First-principles data

compound; symmetry; theory; relative energy vs. I-4 ordering [meV/atom]
MgCdSi2As4; Fmm2; GGA-PBEsol; 86.58